With PBEsol, we obtain for monoclinic FeNi3P2 [No. 15] (remark: doubtful: it relaxed to a cell whose proportions differ from the given one's by over 8%) a cell volume (Z = 4) of 263.5 Å³ and a volume per atom of 10.98 Å³.
With LDA, we obtain for CdSnO2 [P4mm] a cell volume (4 atoms) of 64.42 Å³ and a volume per atom of 16.11 Å³.
With r2SCAN+rVV10, we obtain for orthorhombic SnTeO4 [No. 33] a cell volume (24 atoms) of 302.6 Å³.
Calculations on Nb4MoN5 [Amm2] with r2SCAN yield a cell volume of 213.8 Å³, a number of atoms in the cell of 20 and a volume per atom of 10.69 Å³.
Calculations on wurtzite GaN with GFN1-xTB (tight binding) yield a cell volume of 51.83 Å³, a number of atoms in the cell of 4 and a volume per atom of 12.96 Å³.
With r2SCAN, we obtain for orthorhombic TaNiP2 [No. 62] a cell volume of 218.2 Å³ and a number of formula units Z of 4.
Calculations on cubic ScCo2Hf [No. 225] with HSE06 yield a cell volume (Z = 4) of 260.2 Å³ and a volume per atom of 16.26 Å³.
Calculations on tetragonal Mn2FeN2 [No. 139] with r2SCAN yield a cell volume (10 atoms) of 102.7 Å³.
With B1WC, we obtain for rhombohedral BaAl2PbO6 [No. 148] a cell volume (hexagonal axes) of 435.9 Å³ and a number of formula units Z of 3.
With r2SCAN+D3(BJ), we obtain for monoclinic ZrHfSe4 [No. 10] a cell volume of 151.8 Å³, a number of formula units Z of 1 and a volume per atom of 25.30 Å³.
With r2SCAN+rVV10, we obtain for tetragonal CdZn2Be2Te5 [No. 122] a cell volume (80 atoms) of 2142 Å³.
With SG4, we obtain for tetragonal Ca8Pd3Au [No. 89] a cell volume (Z = 1) of 326.7 Å³ and a volume per atom of 27.22 Å³.
Calculations on orthorhombic Li2GaAlO4 [No. 20] with PBE yield a cell volume of 357.2 Å³ and a number of formula units Z of 4.
With PET-MAD-S 1.6 (machine-learned potential), we obtain for CuAu-ordered GaAlAs2 [P-4m2] a cell volume of 91.53 Å³ and a number of formula units Z of 1.
Calculations on orthorhombic Cs2LiVO4 [No. 36] with PBE+U yield a cell volume of 638.7 Å³, a number of formula units Z of 4 and a volume per atom of 19.96 Å³.
Calculations on SrGa2O4 [Pnma] with r2SCAN yield a cell volume (Z = 4) of 308.6 Å³.